Computed values

| formula | symmetry | functional | remark | result |
|---|---|---|---|---|
| WGeSi | P4/mmm, #123 | r2SCAN meta-GGA | - | unit cell volume (Z = 2) 85.34 Å³ |
| K3Pr4CuPd24O32 | Imm2 | DFT (PBEsol) | - | conventional cell volume (128 atoms) 1556 Å³ |
| PbFe2SnO6 | Pmn2_1, #31 | DFT (PBEsol) | not the ground state | unit-cell volume (20 atoms) 222.9 Å³ |
| Cu3Au-type Pt3In | - | DFT (PBEsol) | - | conventional cell volume 63.66 Å³; number of atoms in the cell 4 |
| In4Al2Sb3As3 | P-4m2 | DFT (PBEsol) | - | cell volume 353.8 Å³; number of formula units Z 1; volume per atom 29.49 Å³ |
| D022 VAl3 | I4/mmm | r2SCANh | - | cell volume 114.6 Å³; number of formula units Z 2 |
| silicon-II | - | DFT (PBE) | - | volume of the unit cell (4 atoms) 61.59 Å³; volume per atom 15.40 Å³ |
| MgCdSi2As4 | I-4 | DFT-LDA | - | unit cell volume 372.0 Å³; number of formula units Z 2 |
| HfZrTi6Mn4 | I4/mmm | BEEF-vdW | - | unit cell volume (24 atoms) 371.5 Å³ |
| rock-salt VN | Fm-3m | HSE06 hybrid DFT | - | unit cell volume 73.12 Å³; number of formula units Z 4 |
| Ni5CuGa3 | P63/mcm | r2SCAN meta-GGA | - | volume of the unit cell (18 atoms) 208.8 Å³ |
| Pb2CGe | P-4m2 | optB88-vdW | - | cell volume (8 atoms) 213.6 Å³; volume per atom 26.70 Å³ |
| Hf2CN4 | P-3m1 | r2SCAN meta-GGA | - | unit-cell volume (Z = 1) 85.33 Å³ |
| KThCuS3 | Cmcm, #63 | SevenNet-0 (machine-learned potential) | - | cell volume V 612.3 Å³; number of formula units Z 4 |
| Mg2Be2TeSe3 | R3m, #160 | DFT (PBE) | - | unit-cell volume (hexagonal axes) 577.4 Å³; number of formula units Z 3 |
| Dy3GaTe2 | Immm | r2SCAN meta-GGA | - | conventional cell volume (12 atoms) 336.7 Å³ |